Calculated properties

When AuNO2F6 (P2/m, #10) (at 1 GPa) is calculated with r2SCAN+D3(BJ) (remark: without LO-TO splitting), the maximum zone-center phonon frequency (no LO-TO splitting) is 2446 cm-1.

When Gd2Co3Ga9 (Cmcm, #63) is calculated with r²SCAN, the per-atom electron population of the occupied Gd(5d) states is 2.5, the centre of gravity of the occupied Gd 5d states with respect to the Fermi energy is -2.77 eV, the per-atom electron population of the occupied Gd(4f) states is 7.0, the centre of gravity of the occupied Gd 4f states with respect to the Fermi energy is -5.04 eV, the per-atom electron population of the occupied Co(3d) states is 8.0 and the centre of gravity of the occupied Co 3d states with respect to the Fermi energy is -1.44 eV.

We ran r²SCAN on SrMg10Pd2 (Fmmm, #69) and found that its formation energy is -0.24 eV/atom.

We ran r²SCAN on Mg3Au2Al (Ibam, #72) and found that its intensity reflection coefficient at 450 nm is 69 %, its intensity reflection coefficient at 550 nm is 71 %, its intensity reflection coefficient at 633 nm is 80 % and its intensity reflection coefficient at 650 nm is 81 %.

When BaYSi4N7 (P63mc, #186) (T = 600 K) is calculated with r²SCAN, the κ_lat (a axis) is 4.9 W/(m K), the lattice thermal conductivity along the b axis is 4.9 W/(m K) and the lattice thermal conductivity along the c axis is 5.5 W/(m K).

When SrPd2SnSi (P4/nmm, #129) is calculated with r²SCAN, the V_zz(Sr) is 2.05 ×10²¹ V/m², the strontium electric field gradient (EFG) asymmetry parameter is 0.00, the magnitude of the Sr quadrupole coupling constant is 15.1 MHz, the highest Sr NQR frequency is 2.51 MHz, the V_zz(Sn) is -15.7 ×10²¹ V/m² and the tin electric field gradient (EFG) asymmetry parameter is 0.00.

When CaMn2Bi2 (P-3m1, #164) is calculated with r2SCAN+rVV10, the splitting between the top valence band and the next same-spin band is 0.00 eV.

We ran r2SCAN+rVV10 on Pd7Se2(10-1) [P21/c] deposited on MoO3(100) [Pnma] and found that its shortest nearest-neighbor distance across the interface is 2.10 Å and its interfacial dipole energy is -1.56 eV.

We ran MACE-MPA-0 (machine-learned potential) on LiNaNb2O6 (Pmm2) and found that its formation energy is -2.59 eV/atom.

When LaCu2Si (P63/mmc) is calculated with r²SCAN, the La 5d contribution to N(E_F) in states per eV per La atom is 0.74, the La 4f contribution to N(E_F) in states per eV per La atom is 0.068, the Cu 3d contribution to N(E_F) in states per eV per Cu atom is 0.082 and the Si 3p contribution to N(E_F) in states per eV per Si atom is 0.28.

We ran r²SCAN on Zr3Cu2Al4 (C2/m, #12) and found that its elastic stiffness C44 is 96.3 GPa, its elastic stiffness C55 is 56.0 GPa, its elastic stiffness C66 is 91.7 GPa, its elastic stiffness C15 is -8.0 GPa, its elastic stiffness C25 is 10.0 GPa and its elastic stiffness C35 is -25.4 GPa.

When Co(C2H8N2)(C2O4) (P-1, #2) is calculated with r2SCAN+rVV10, the elastic stiffness C44 is 11.2 GPa, the elastic stiffness C55 is 41.2 GPa, the elastic stiffness C66 is 16.1 GPa, the elastic stiffness C14 is -10.0 GPa, the elastic stiffness C15 is 9.2 GPa and the elastic stiffness C16 is -7.9 GPa.

When a Nd-on-Na substitution (Nd_Na) in Rb2NaAl6F21 (C2, #5) (under the most favorable growth conditions for the defect) is calculated with r2SCAN with HSE06 band edges (remark: further charges may be stable; By its imaginary polar vibration the perfect crystal would distort at 0 K, and these numbers are for the undistorted form), the formation energy for E_F in the middle of the band gap is -2.60 eV.

When TiAl3-type TaNi3 (T = 300 K) is calculated with r²SCAN (remark: metallic, and in good metals electrons carry most of the heat; the lattice part leaves out scattering by electrons, so may be too high), the electronic contribution to the thermal conductivity at 300 K (Wiedemann–Franz law) is 76 W/(m K), the phononic part of the thermal conductivity is 15 W/(m K), the isotopically pure lattice thermal conductivity is 16 W/(m K), the phonon thermal conductivity for a grain size of 100 nm is 10 W/(m K), the thermal diffusivity α (lattice only) is 4.6 mm²/s, the volumetric specific heat at constant volume is 3.21 MJ/(m³ K) and the heat-capacity-weighted anharmonic linewidth (% of frequency) is 0.56.

We ran HSE06 on CsCdBi (P4/nmm, #129) ([100]–[001] shear strain: +5.4%) and found that its mean density of states in a window of roughly ±0.2 eV centred on E_F is 0.058 states/eV per atom, its strain energy is 2.005 meV/atom and its shearing stress (τ) is 0.309 GPa.

We ran SCAN on TaNb3Ru4 (Imm2, #44) and found that its mean density of states in a window of roughly ±0.4 eV centred on E_F is 0.834 states/eV per atom.

When Cr5Cu (Cmmm, #65) is calculated with r²SCAN (remark: doubtful: the reference from which the result counts may be unsound), the formation energy is 0.43 eV/atom.

We ran r2SCAN+U+rVV10 on LaFeSnO5 (P21) and found that its net magnetic moment μ is 0.00 μ_B/atom.

When an AlP(110) [F-43m]/ZrOS(100) [P213] junction, fit 2 is calculated with r2SCAN+rVV10 with HSE06 band edges, the E_v(film) - E_v(substrate) is 1.49 eV and the E_c(film) - E_c(substrate) is 0.272 eV.

We ran r2SCAN+rVV10 on a-Hf0.43Ta0.3Lu0.27O2.015 (remark: a learned potential made the glass) and found that its harmonic specific heat at 500 K is 0.319 kJ/(kg K) and its harmonic specific heat at 600 K is 0.330 kJ/(kg K).

When C18H24F12N8NiP2 (P-1) is calculated with r2SCAN+rVV10, the mean Bader charge on nickel atoms is 0.68 e, the mean Bader charge on carbon atoms is 0.52 e, the mean Bader charge on phosphorus atoms is 3.99 e, the mean Bader charge on nitrogen atoms is -1.34 e, the mean Bader charge on hydrogen atoms is 0.11 e and the mean Bader charge on fluorine atoms is -0.83 e.

When In2Al2P3As (R3m, #160) is calculated with HSE06, the mean atomic volume is 23.6 A^3/atom.

When Y3Au2In4 (C2/m, #12) is calculated with r²SCAN, the unscreened intraband plasma energy is 3.01 eV, the minimum Drude plasma frequency over polarization directions is 2.60 eV, the lowest plasmon energy ħω_pl is 12.15 eV, the total solar absorptance of an opaque surface is 45 %, the daylight transmittance of a 10 nm film is 25 % and the width of the energy range where the principal components of Re ε differ in sign is 0.00 eV.

When CrV2MoO6 (R3, #146) (T = 300 K) is calculated with r2SCAN+U, the heat-carrier mean free path (median) is 68 nm, the median group speed of heat-conducting phonon modes is 3.9 km/s and the median τ of heat-carrying phonons is 16 ps.

We ran r2SCAN+rVV10 on C5H7BrO2 (P212121, #19) and found that its per-atom electron population of the occupied C(2p) states is 2.7, its centre of gravity of the occupied C 2p states with respect to the top of the valence band is -5.17 eV, its per-atom electron population of the occupied H(1s) states is 0.7, its centre of gravity of the occupied H 1s states with respect to the top of the valence band is -5.14 eV, its per-atom electron population of the occupied O(2p) states is 4.5 and its centre of gravity of the occupied O 2p states with respect to the top of the valence band is -3.43 eV.

When BiAlV2O8 (P-3m1, #164) is calculated with r²SCAN, the magnitude of the Al quadrupole coupling constant is 2.05 MHz, the highest Al NQR frequency is 0.614 MHz, the V_zz(V) is 1.95 ×10²¹ V/m², the vanadium electric field gradient (EFG) asymmetry parameter is 0.00, the magnitude of the V quadrupole coupling constant is 2.45 MHz and the highest V NQR frequency is 0.524 MHz.

When Ca3Rh2In3 (P-62m, #189) is calculated with r²SCAN, the shortest Rh–In distance is 2.72 Å and the shortest Ca–Rh distance is 3.09 Å.

We ran r2SCAN+rVV10 on a-SiO2–Na2O (77.6 mol% SiO2, 22.4 mol% Na2O) (remark: a learned potential made the glass; this method failed its lab check; its conductivities tend to be low) and found that its AF thermal conductivity at 100 K is 0.438 W/(m K), its AF thermal conductivity at 150 K is 0.587 W/(m K), its AF thermal conductivity at 200 K is 0.688 W/(m K), its AF thermal conductivity at 250 K is 0.759 W/(m K), its AF thermal conductivity at 400 K is 0.886 W/(m K) and its AF thermal conductivity at 500 K is 0.932 W/(m K).

When GaAlB2N4 (R3m, #160) is calculated with r²SCAN, the effective mass of electrons is 0.41 m0.

We ran r²SCAN on LaGdV2O8 (I-4m2) and found that its mean atomic volume is 14.5 A^3/atom.

When cadmium diarsenate (P-1, #2) is calculated with r²SCAN, the effective mass of electrons is 0.30 m0.

We ran r²SCAN on BiGaO3 (Pnma, #62) (remark: has imaginary modes) and found that its min. phonon freq. (imag. as negative) is -58 cm-1 and its maximum phonon frequency is 654 cm-1.